First-principles data

r2SCAN+U run on Y3MoO6 [R-3, rhombohedral] finished: shear modulus = 61 GPa, Young's modulus (Y) = 162 GPa
TM run on YAgSn2S4 [P2/m, monoclinic] finished: ΔEf = -0.9 eV per atom
DFT-r2SCAN run on Eu3Pd2Sn2 [Pbcm] finished: cell volume per atom = 26 Å3/atom
r2SCAN + spin-orbit coupling run on CsRh3S5 [C2/m, monoclinic] finished: SOC-induced valence-band spin splitting = 0.00 meV, linear-in-k valence-band spin-splitting parameter = 0.00 eV Å, conduction-electron spin splitting = 0.00 meV, k-linear conduction-band spin-splitting coefficient = 0.00 eV Å